DFT results

AsBaRh2Sn (I4mm, no. 107), phosphorus at the arsenic position (PAs), 1/5 substitution | r2SCAN meta-GGA | density of states within about 0.4 eV of the Fermi level: 0.460 states/eV per atom
GeSiTe2Y4 (Imma, no. 74), 62% unlike-species pairs, Imma ordering | PET-OMAD-S (machine-learned potential) | transverse speed of sound in a polycrystal: 2.542 km/s | elastic Debye temperature: 282.4 K
AlFe2Mn (I4mm, no. 107) | r2SCAN meta-GGA | mean phonon frequency (Fe): 183 cm-1 | mean phonon frequency (Mn): 201 cm-1 | mean phonon frequency (Al): 294 cm-1
Pd6Pt7Y4 (Im-3m, no. 229) | r2SCAN meta-GGA | states at the Fermi level per eV per atom of its element (Y 4d): 0.21 | states at the Fermi level per eV per atom of its element (Pd 4d): 0.24 | states at the Fermi level per eV per atom of its element (Pt 5d): 0.29
Ba6PtTi5O18 (P3m1), at 300 K | r2SCAN meta-GGA | median free path (heat carriers): 24 nm | median speed (heat carriers): 2.9 km/s | median lifetime (heat carriers): 5.7 ps
Au3HfNaTe4 (P-43m, no. 215) | r2SCANh | calculated smallest direct gap: 1.623 eV
Ga3Sr8 (P-1, no. 2) | r2SCAN meta-GGA | volume: 37.8 Å³/atom
calcium diamide (P2_1/c, no. 14), conduction electrons | HSE06 + SOC | Seebeck coefficient at 900 K (doping 1e+18 per cm³): -541 μV/K | Seebeck coefficient at 900 K (doping 1e+19 per cm³): -345 μV/K | Seebeck coefficient at 900 K (doping 1e+20 per cm³): -162 μV/K
YAgGa2Al (I-4m2) | PET-OMat-S (machine-learned potential) | lowest optical phonon at the zone centre (negative if imaginary): 68.69 cm⁻¹
ClCsHRb (R3m, no. 160) | WC (remark: without LO-TO splitting) | highest zone-center phonon: 548 cm-1
NiGaO3 (P63/mmc) | r2SCAN meta-GGA | magnetic moment: 0.20 μB/atom
AuNPdSr2 (P4/mmm, no. 123) | r2SCAN meta-GGA | shear modulus: 31.8 GPa | Young's modulus: 82.4 GPa | Poisson ratio: 0.30 | density: 7.38 g/cm³ | hydrostatic bulk modulus: 65.1 GPa | universal anisotropy index: 0.61
Cu2MnO6Pa (P1, no. 1) | r2SCAN+U | energy above hull: 127 meV/atom | density: 7.22 g/cm³ | formation energy with spin-orbit coupling: -2.100 eV/atom
Co6Y12Zn (Im-3, no. 204) | r2SCAN meta-GGA | plasma frequency: 1.65 eV | rms Fermi velocity: 1.62 ×10⁵ m/s | resistivity times mean free path: 32.2 ×10⁻¹⁶ Ω m² | spin polarisation of current: 8 %
FeLaSi (P4/nmm, no. 129) | r2SCAN meta-GGA | rms displacement along one axis at 0 K (La): 0.038 Å | rms displacement along one axis at 0 K (Fe): 0.047 Å | rms displacement along one axis at 0 K (Si): 0.052 Å
La6Ge2VS14 (P3) | r2SCAN meta-GGA | bulk over shear modulus: 1.89 | longitudinal sound speed: 4.91 km/s | transverse sound speed: 2.73 km/s | mean sound speed: 3.04 km/s | Debye temperature: 316 K | minimum lattice thermal conductivity: 0.70 W/(m K)
CrGaSe3 (Pnma, no. 62) | r2SCAN and PBEsol+U | strongest infrared line: 249 cm-1 | strongest infrared line's intensity: 271 km/mol | total infrared intensity: 820 km/mol | highest polar longitudinal frequency: 297 cm-1
Sn2S3Se (P3m1) | r2SCAN+D3(BJ) | lattice constant a: 3.702 Å | lattice constant c: 12.05 Å
Ga4Pd6Y (P-6m2, no. 187) | r2SCAN meta-GGA | electrons per atom (filled shells, Ga 4p): 2.1 | band centre from the Fermi level (filled shells, Ga 4p): -3.53 eV
platinum sesquisulfide (R-3m, no. 166) | HSE06 + SOC | undoped conductivity over relaxation time (300 K): 190 ×10¹⁸ per Ω m s | undoped conductivity over relaxation time (600 K): 190 ×10¹⁸ per Ω m s | undoped conductivity over relaxation time (900 K): 190 ×10¹⁸ per Ω m s
Cu2O5Sc2(110) surface (Pna2_1, no. 33), CuO-terminated, with a half-occupied layer of Sc2O2 and ScO3 beneath | r2SCAN meta-GGA | filled surface states above valence top: 0.36 eV | empty surface states below conduction bottom: 0.25 eV | tensile surface stress averaged over directions: 0.6 N/m
NbPd2 (Immm, no. 71) | r2SCAN meta-GGA | root mean square Fermi speed: 0.61 ×10⁶ m/s | coupling weighted logarithmic mean phonon energy: 16 meV | coupling weighted root mean square phonon energy: 18 meV | lambda times mean square phonon energy: 130 meV² | phonon energy below which half of lambda lies: 17 meV | highest phonon energy: 30 meV
NaHgSbTe4 (I-4) | HSE06 hybrid DFT (remark: without LO-TO splitting) | highest zone-center phonon: 205 cm-1
Ba2Bi2Ca (Cmc2_1, no. 36), cobalt at the calcium position (CoCa) | r2SCAN+rVV10 with HSE06 band edges | unpaired electrons (charge +1): 4 | unpaired electrons (charge 0): 3 | unpaired electrons (charge -1): 2